{"formula": "C2N2Te", "sg": "Cmce", "xc": "HSE06+D3", "volume of the unit cell (Z = 8) [Å³]": 912.9}
{"formula": "Mg2CdBiCl3", "sg": "P4/mmm", "xc": "PET-OMAD-S (machine-learned potential)", "volume of the unit cell (7 atoms) [Å³]": 176.2}